Within r2SCAN+rVV10, hexagonal SrAgP(10-10) covered by cubic CuBr(110) is found to have a work of separation of 0.90 J/m², a shortest distance across of 2.22 Å and an interface dipole of 1.14 eV. Within r2SCAN+rVV10, trigonal Ta$_2$C(0001) covered by cubic LuS(100) is found to have a work of separation of 2.50 J/m², a shortest distance across of 2.58 Å and a contact potential of -2.56 eV.